Calculated properties

BaAlGe [P-6m2, No. 187] by DFT (PBEsol) → volume of the conventional unit cell (3 atoms) 82.95 Å³, volume per atom 27.65 Å³
MnWB [P4/mbm, No. 127] by HSE06 hybrid DFT (remark: doubtful) → volume of the conventional unit cell (Z = 4) 146.5 Å³
Ca6AuZn5 [Cmmm, No. 65] by PET-OMat-S (machine-learned potential) → volume of the conventional unit cell 596.9 Å³, number of formula units Z 2
In3AlAs3Sb [Amm2, No. 38] by DFT (PBE) → volume of the conventional unit cell (16 atoms) 471.5 Å³
La2YAl3O9 [Cmmm, No. 65] by SevenNet-0 (machine-learned potential) → volume of the conventional unit cell (Z = 2) 324.3 Å³, volume per atom 10.81 Å³
Sn2Te3O8 [Cmcm, No. 63] by r2SCAN meta-GGA → volume of the conventional unit cell (Z = 12) 2650 Å³
Ni4SiGe3 [Pm, No. 6] by CHGNet 0.3.0 (machine-learned potential) → volume of the conventional unit cell 106.4 Å³, number of formula units Z 1, volume per atom 13.30 Å³
CoB (cobalt monoboride) [P6_3/mmc, No. 194] by MACE-MPA-0 (machine-learned potential) → volume of the conventional unit cell 32.62 Å³, number of formula units Z 2
NiCuSe2S2 [P2/m] by SevenNet-0 (machine-learned potential) → volume of the conventional unit cell 105.7 Å³, number of atoms in the cell 6, volume per atom 17.61 Å³
SnSiO4 [Pmmm, No. 47] by r2SCAN meta-GGA → volume of the conventional unit cell 121.0 Å³, number of atoms in the cell 12
PbSi5C4Ge2 [P3m1, No. 156] by MS1 → volume of the conventional unit cell 176.9 Å³, number of atoms in the cell 12
ZnSnSSe [R-3m, No. 166] by HSE06 hybrid DFT → volume of the conventional unit cell (hexagonal axes) 519.1 Å³, number of atoms in the cell 24
CaReN3 [C2/c, No. 15] by r2SCAN meta-GGA → volume of the conventional unit cell 618.8 Å³, number of atoms in the cell 40
roquesite (copper indium sulfide) by DFT (PBEsol) → volume of the conventional unit cell (Z = 4) 332.5 Å³, volume per atom 20.78 Å³
tetragonal InTe [I4/mcm] by DFT-LDA → volume of the conventional unit cell (Z = 8) 468.6 Å³
Zr2Ni3Al5 [R3m, No. 160] by r2SCAN meta-GGA → volume of the conventional unit cell (hexagonal axes) 1318 Å³, number of formula units Z 9
Ni4Pt [I4/m, No. 87] by r2SCAN meta-GGA → volume of the conventional unit cell 116.1 Å³, number of atoms in the cell 10, volume per atom 11.61 Å³
Y2Cl3 (yttrium sesquichloride) [C2/m, No. 12] by r²SCAN+rVV10 → volume of the conventional unit cell (20 atoms) 511.4 Å³
Mg6ZnIn2 [P-62m, No. 189] by r²SCAN+rVV10 → volume of the conventional unit cell 191.2 Å³, number of formula units Z 1
LiNi5O5F [P4/mmm, No. 123] by PBE+U → volume of the conventional unit cell 111.2 Å³, number of formula units Z 1, volume per atom 9.270 Å³
Zr2GeSiO8 [I-4, No. 82] by CHGNet 0.3.0 (machine-learned potential) → volume of the conventional unit cell 252.6 Å³, number of atoms in the cell 24
CuIn2 [Immm, No. 71] by DFT-LDA (remark: doubtful: it relaxed to a cell whose proportions differ from the given one's by over 8%) → volume of the conventional unit cell 114.7 Å³, number of atoms in the cell 6, volume per atom 19.11 Å³
Na2Fe2OTe2 [I4/mmm] by HSE06 hybrid DFT → volume of the conventional unit cell (14 atoms) 286.9 Å³
Si3C [Fmm2, No. 42] by GFN1-xTB (tight binding) (remark: doubtful: it relaxed to a cell whose proportions differ from the given one's by over 8%) → volume of the conventional unit cell (16 atoms) 267.9 Å³
Pb2Ta2O7 [Cmc21] by r2SCAN meta-GGA → volume of the conventional unit cell 623.0 Å³, number of formula units Z 4
Fe2Rh4Pt3 [C2/m] by HSE06 hybrid DFT (remark: not the ground state; doubtful) → volume of the conventional unit cell (18 atoms) 255.6 Å³
Zr2TaN3 [P-3m1, No. 164] by PET-OMat-S (machine-learned potential) → volume of the conventional unit cell 69.81 Å³, number of formula units Z 1
Sr3RuCoO7 [I4mm] by PBE+U → volume of the conventional unit cell 324.0 Å³, number of atoms in the cell 24
Zr8SiCN6 [C2/m, No. 12] by r2SCAN meta-GGA → volume of the conventional unit cell 420.1 Å³, number of formula units Z 2
Zr3Si4C7 [R3m, No. 160] by HSE06 hybrid DFT → volume of the conventional unit cell (hexagonal axes) 536.3 Å³, number of atoms in the cell 42, volume per atom 12.77 Å³
Cr3Pd12Au [P4/mmm, No. 123] by r2SCAN meta-GGA → volume of the conventional unit cell (16 atoms) 239.0 Å³
PbSnO3 (lead metastannate) [P4mm, No. 99] by DFT (PBEsol) → volume of the conventional unit cell (5 atoms) 68.26 Å³